Simulation summary

AgAuCu2Sn8 in I4/mmm
functional: HSE06
lowest optical phonon at the zone centre (negative if imaginary): 40.47 cm⁻¹

BaMgTiSe4 in P4/nbm
functional: PBEsol
lowest optical phonon at the zone centre (negative if imaginary): 28.76 cm⁻¹
mean electronic relative permittivity: 5.487
long-wavelength refractive index (mean over directions): 2.342
birefringence (extraordinary less ordinary index): -0.070

LaAu3B in Pm-3m
functional: PET-OMAD-S (machine-learned potential)
lowest optical phonon at the zone centre (negative if imaginary): -76.92 cm⁻¹

Co4Ni in Immm, ε_biax = +2.4% in the (100) plane
functional: r2SCAN
lowest optical phonon at the zone centre (negative if imaginary): 109.0 cm⁻¹

In7P2AsSb4 in R3m
functional: r2SCAN
lowest optical phonon at the zone centre (negative if imaginary): 22.56 cm⁻¹
mean lattice thermal conductivity at 300 K: 9.810 W/(m K)
lattice thermal conductivity across the c axis at 300 K: 10.48 W/(m K)
mean lattice thermal conductivity at 300 K with a single isotope of each element: 9.848 W/(m K)

Sn3Si5GeC3 in Cm
functional: r2SCAN
lowest optical phonon at the zone centre (negative if imaginary): 103.0 cm⁻¹

RbLiZnS2 in C2/c
functional: r2SCAN
lowest optical phonon at the zone centre (negative if imaginary): 40.48 cm⁻¹
mean electronic relative permittivity: 4.011
long-wavelength refractive index (mean over directions): 2.003

ordered Cd0.25Hg0.75O in Pm
functional: PET-MAD-S 1.6+D3(BJ) (machine-learned potential)
lowest optical phonon at the zone centre (negative if imaginary): 44.51 cm⁻¹